Task: estimate the DFT (r2SCAN) result for ScPtSn (space group F4̄3m).
Answer: density 9.18 g cm⁻³, signed distance to the hull of all other phases (positive above) -125 meV per atom, atomisation energy per atom 5.43 eV atom⁻¹ and DOS at the Fermi level 0.87 per eV per atom

Task: estimate the DFT (r2SCAN) result for Ba₄Pt₃Cu (space group Pmm2).
Answer: Ba 5d projected DOS at the Fermi level (states/eV per Ba atom) 0.33, Pt 5d projected DOS at the Fermi level (states/eV per Pt atom) 0.070 and Cu 3d projected DOS at the Fermi level (states/eV per Cu atom) 0.041